Computed values

Task: estimate the LDA result for the Ru-Ti compound RuTi in Pm-3m.
Answer: unit-cell volume 27.59 Å³, number of formula units Z 1 and volume per atom 13.79 Å³

Q: What does PBEsol give for the Mn-Sn compound Mn3Sn in Pm-3m (remark: not the ground state)?
A: The unit-cell volume (4 atoms) is 53.44 Å³.

Q: What does MACE-MPA-0 (machine-learned potential) give for Mn4FeRu3Ni4In4 in P-43m?
A: The unit-cell volume is 234.8 Å³ and the number of atoms in the cell is 16.

Task: estimate the PBEsol result for Ga3AlSe6 (gallium aluminum selenide) in R3.
Answer: unit-cell volume (hexagonal axes, 30 atoms) 632.1 Å³

Task: estimate the rVV10 result for C24H10F24N10Ir2 in P-1.
Answer: unit-cell volume (70 atoms) 843.9 Å³

Task: estimate the SG4 result for MoSn2 in Fddd.
Answer: unit-cell volume (48 atoms) 976.2 Å³ and volume per atom 20.34 Å³

Q: What does r2SCAN give for Hf2NbN3 (hafnium niobium nitride) in Cmmm?
A: The unit-cell volume is 271.4 Å³ and the number of atoms in the cell is 24.

Task: estimate the HISS result for the Zr-Co-Cu compound Zr2Co2Cu in C2/c.
Answer: unit-cell volume (Z = 4) 307.1 Å³

Task: estimate the r2SCAN result for AgMo2O6 (silver molybdenum oxide) in Pmmn.
Answer: unit-cell volume (Z = 2) 254.7 Å³

Q: What does PET-OMat-S (machine-learned potential) give for the Nb-Mn-Mo compound Nb4MnMo in P2/m?
A: The unit-cell volume (6 atoms) is 99.99 Å³.

Task: estimate the r2SCAN result for LaAgF4 (lanthanum silver fluoride) in P4/mmm.
Answer: unit-cell volume (6 atoms) 95.58 Å³

Task: estimate the PET-OMat-S (machine-learned potential) result for SrIBr in P4/nmm.
Answer: unit-cell volume 235.2 Å³, number of atoms in the cell 6 and volume per atom 39.20 Å³

Q: What does r2SCAN+rVV10 give for HfCl4 (hafnium chloride) in P2/c?
A: The unit-cell volume (10 atoms) is 268.3 Å³.

Task: estimate the MACE-MPA-0 (machine-learned potential) result for In2Ga2Al2Sb5As in P1.
Answer: unit-cell volume (12 atoms) 366.9 Å³ and volume per atom 30.57 Å³

Q: What does PBE+D3(BJ) give for TlGaSeTe in R3m?
A: The unit-cell volume (hexagonal axes, 12 atoms) is 358.2 Å³ and the volume per atom is 29.85 Å³.

Q: What does PET-MAD-S 1.6 (machine-learned potential) give for TaVO5 (tantalum vanadium oxide) in P21/m?
A: The unit-cell volume (14 atoms) is 180.6 Å³.

Task: estimate the r2SCAN+U result for Na2LiMg(CO3)(PO4) in P21/m.
Answer: unit-cell volume 289.9 Å³ and number of atoms in the cell 26

Task: estimate the LDA result for MgHgSeTe in Pmm2.
Answer: unit-cell volume 121.2 Å³ and number of formula units Z 1

Q: What does r2SCAN+rVV10 give for Hf2SnS3Se3 in P3m1?
A: The unit-cell volume (Z = 1) is 215.5 Å³ and the volume per atom is 23.94 Å³.

Task: estimate the PBE result for the Fe-Pd-Ag-In compound FePdAgIn in F-43m.
Answer: unit-cell volume 267.9 Å³ and number of atoms in the cell 16

Q: What does r2SCAN give for Cu2SnTeS2 in Cmc21?
A: The unit-cell volume is 540.7 Å³, the number of formula units Z is 4 and the volume per atom is 22.53 Å³.

Q: What does PBE give for AlB2-type ZrB2?
A: The unit-cell volume (Z = 1) is 30.84 Å³.

Task: estimate the MACE-MPA-0 (machine-learned potential) result for CaSiO3 in R-3c.
Answer: unit-cell volume (hexagonal axes, 30 atoms) 423.5 Å³

Q: What does r2SCAN+rVV10 give for LuMg2AlTe5 (lutetium magnesium aluminum telluride) in P-3m1?
A: The unit-cell volume (18 atoms) is 535.7 Å³.